DFT results

HMnO3P (space group #148), double counting: following, kelvin: 600 by PBEsol+DMFT at 600 K, paramagnetic → paramagnetic bandgap E_g calculated with DMFT 6.2 eV, max. long-lived local moment m_z (DMFT, PM phase) 4.9 Bohr magnetons, maximum DMFT instantaneous local moment √⟨m_z²⟩ 4.87 Bohr magnetons
Be3O4Zn (space group #38), [001], [010] shear strain component = +1.2% by PET-OMAD-S+D3(BJ) (machine-learned potential) → E(ε) − E(0) 0.132 meV atom⁻¹, tangential stress 0.441 GPa
Hf2S6Zr (space group #148), atomically thin sheet, 2 monolayers by HSE06@PBE → surface electron affinity χ 4.85 eV
Cd2ScTaO6 (space group P21/c) by r2SCAN → bulk modulus 187 GPa
graphite (carbon) (space group #194), atomically thin sheet, 2 monolayers by rVV10 → cleaving energy 0.47 J/m^2
LiFeSi2O6 (space group P-4) by r2SCAN+U → D_calc 1.59 g/cm^3, energy relative to competing phases 95 meV atom⁻¹
AlHfSc (space group #194) by r2SCAN → energy relative to competing phases 62 meV atom⁻¹, N(E_F) 1.13 per eV per atom
thulium hydroxide (space group #9) by optB86b-vdW (remark: 4f levels left out) → calculated band-gap energy 4.97 eV
yttrium orthoaluminate (space group #74) by r2SCAN+rVV10 → net magnetization 0.00 μ_B/atom
magnesium oxide (space group #225) by PET-OMAD-S (machine-learned potential) → average κ_L at room temperature 45.84 W m⁻¹ K⁻¹, mean κ_lat of the monoisotopic crystal at room temperature 52.88 W m⁻¹ K⁻¹ [experimental value: thermal conductivity 37.7 W/(m K) (298 K)]
fcc Ca (space group Fm-3m) by PBEsol → a-axis lattice constant 5.456 Å, D_calc 1.639 g/cm^3, average distance from each atom to its closest neighbor 3.858 Å, min. Ca–1NN distance 3.858 Å, maximum distance from Ca to its first-shell neighbors 3.858 Å [experimental value: a = 5.57 Å, density 1.55 g/cm³ (α, 300 K)]
KBiO2 (space group C2/c) by DD-RSH-CAM with spin-orbit coupling → calculated band-gap energy 3.48 eV
CoCrF5 (space group #15) by r2SCAN+U → E_form -2.70 eV per atom
GaAlN2 (space group P3m1), +2.4% biaxial strain in the (0001) plane by RPBE → average volume per atom 11.8 A^3/atom
CoS (space group P42/mmc) by r2SCAN → E_form -0.21 eV per atom [experimental value: CoS (β, P63/mmc): formation enthalpy -19.8 kcal/mol, or -0.429 eV/atom (298 K)]
CdHgS2 (space group P3m1), (11-20) surface, 8.3 Å film by PBE → calculated lowest direct band-gap energy E_dir 1.427 eV
AsCu3Ga4Se6 (space group #146) by r2SCAN → maximum eigenvalue of the hole effective-mass tensor 0.80 m_0, VB1–VB2 splitting at the VBM 0.00 eV, smallest vertical gap to the next band up among states near the conduction band edge 2.06 eV, closest approach in energy of the top valence band to the next lower band around the VBM 0.00 eV, mean effective mass m* of the heavier charge carrier 0.77 m_0
double perovskite Ba2MoO6Zn, at 4 GPa by SevenNet-0 (machine-learned potential) → average volume per atom 13.5 A^3/atom
α-Ta2C (space group P-3m1) by PBEsol → DOS near E_F (about ±0.2 eV) 0.232 states/eV per atom, Drude plasma energy ħω_p averaged over directions 3.588 eV, in-plane Drude plasma frequency 3.457 eV, ħω_p,c 3.838 eV, ρ_0λ averaged over transport directions 22.70 10⁻¹⁶ Ω m², basal-plane ρλ 24.40 10⁻¹⁶ Ω m²
Na16PdO7 (space group Fm-3m), gap: G0W0, wavelength: 589, thickness: 500 by r2SCAN → calculated E_P at the smallest direct gap 1.55 eV
Na2LiPO4 (space group I-42m) by r2SCAN+rVV10 → D_calc 2.56 g/cm^3, atomisation energy per atom 4.74 eV per atom
double perovskite cesium sodium lanthanum chloride by r2SCAN+rVV10 → D_calc 3.29 g/cm^3, energy relative to competing phases 17 meV atom⁻¹, atomisation energy per atom 4.01 eV per atom [experimental value: Cs2NaLaCl6 (elpasolite, Fm-3m): density 3.26 g/cm³ (single crystal, Ce-doped)]
cesium sodium hexacyanocobaltate(III) (space group #225) by r2SCAN+rVV10 → net magnetization 0.00 μ_B/atom
Cd3S4Zn (space group #215) by PBEsol → average volume per atom 23.3 A^3/atom